Formula; Symmetry; Case; Method; Remark; Formation energy (EF = Eg/2) [eV]
BaGa2Si2O8; C2/c; Ga on Si's site, site 8f at 0.14 0.07 0.9, in the growth that favours it most; r²SCAN with HSE06 band edges; -; 1.04
ordered CdTe₀.₇₅Se₀.₂₅; R3m; V_Cd center, site 3a at 0 0 0.49, in the growth that favours it most; r²SCAN+rVV10 with HSE06 band edges; -; 1.33
Lu6Ge4O17; P2/c; O vacancy, site 2e at 0 0.53 0.25, in the growth that favours it most; r²SCAN with HSE06 band edges; further charges may be stable; 0.36
BaPd2S4; P21/m; Br on S's site, site 2e at 0.8 0.25 0.51, in the growth that favours it most; r²SCAN with HSE06 band edges; -; 1.21
cobalt diphosphide; P2₁/c; As_P center, site 4e at 0.34 0.63 0.13, in the growth that favours it most; r²SCAN with HSE06 band edges; -; 0.11
RuSi₄P₄; P1; N_P center, site 1a at 0.77 0.64 0.56, in the growth that favours it most; r²SCAN with HSE06 band edges; further charges may be stable; 2.12
Cu₂ZnSiTe₂S₂; C2; N_S center, in the growth that favours it most; r²SCAN with HSE06 band edges; -; 2.37
ordered RbSbSe₁.₅S₀.₅; P1; Hᵢ center, in the growth that favours it most; r²SCAN+rVV10 with HSE06 band edges; -; 1.18
zincblende gallium arsenide; F4̄3m; Pdᵢ center, in the growth that favours it most; r²SCAN with HSE06 band edges; further charges may be stable; 2.06
SrCa₂Se₃; P3̄m1; Pr_Ca center, in the growth that favours it most; r²SCAN+rVV10 with HSE06 band edges; -; -0.73
silicon diselenide; I4̄2d; B_Si center, in the growth that favours it most; r²SCAN+rVV10 with HSE06 band edges; further charges may be stable; 0.11
stannite Cu₂CdGeTe₄; -; Cd_Cu center, in the growth that favours it most; r²SCAN+rVV10 with HSE06 band edges; -; 0.45
sodalite-type Mg₄P₆N₁₂S; -; Nᵢ center, in the growth that favours it most; r²SCAN with HSE06 band edges; -; 4.45
orthorhombic black phosphorus; -; V_P center, in the growth that favours it most; r²SCAN+rVV10 with HSE06 band edges; -; 1.57
LaSiBO5; P31; O vacancy, site 3a at -0.05 0.95 0.45, in the growth that favours it most; r²SCAN with HSE06 band edges; further charges may be stable; 0.90
Cd₃TeS₂; Fdd2; Sᵢ center, in the growth that favours it most; r²SCAN+rVV10 with HSE06 band edges; -; 1.55